CoMnO₄H [Pm] was studied in the RPA on the volume (on r²SCAN's orbitals), where its volume by the RPA equals 7.95 Å³ per atom.